Computed values

Compound & Symmetry & Functional & Result \\
\hline
triclinic K2GdCuMo2O10 & P-1 & DFT-HSE06 & volume of the unit cell 499.5 Å³; number of formula units Z 2; volume per atom 15.61 Å³ \\
CuPt-ordered Ga2PAs & - & GFN1-xTB (tight binding) & volume of the unit cell (hexagonal axes) 277.9 Å³; number of formula units Z 3 \\
triclinic AgInP2Se5S & P1 & r2SCAN+D3(BJ)-ATM+SOC & volume of the unit cell (Z = 1) 246.0 Å³ \\
rhombohedral Pb3Ge2Se2Te3 & R3m & DFT-r2SCAN & volume of the unit cell (hexagonal axes) 903.3 Å³; number of atoms in the cell 30 \\